Computed values

With PET-OMat-S+D3(BJ) (machine-learned potential), we obtain for a two-dimensional structure of SrSbSe₃ [#148] (2L) a cleavage energy of 0.28 J/m2.
With HSE06, we obtain for Sr₂Fe(CN)₂ [#139] a band gap by HSE06 of 0.00 eV.